Q: What does r2SCAN+U+rVV10 give for Br8Fe2RbZn [C2/m, monoclinic]?
A: The site moments (Fe) is 3.71 μB.

Task: estimate the r²SCAN result for MnO8TaV2 [Cmmm, orthorhombic].
Answer: site moments (Mn) 3.30 μB and site moments (V) 0.90 μB

Task: estimate the r²SCAN result for Fe4MoNb [F-43m, cubic].
Answer: site moments (Nb) -0.24 μB, site moments (Mo) 0.40 μB and site moments (Fe) 2.57 μB

Task: estimate the r²SCAN result for Cr11NiS16 [C2/m, monoclinic].
Answer: site moments (Ni) -1.28 μB

Q: What does r²SCAN give for F6NaOsRb [P312, trigonal]?
A: The site moments (Os) is 1.01 μB.

Task: estimate the r2SCAN+rVV10 result for C20H24CuN18O8 [P-1, triclinic].
Answer: site moments (Cu) 0.70 μB

Q: What does r2SCAN+rVV10 give for 1T-chromium ditelluride?
A: The site moments (Cr) is 2.96 μB and the site moments (Te) is -0.19 μB.

Q: What does r²SCAN give for CeCu2GdO2S2 [P4mm, tetragonal]?
A: The site moments (Ce) is -0.91 μB and the site moments (Gd) is 6.84 μB.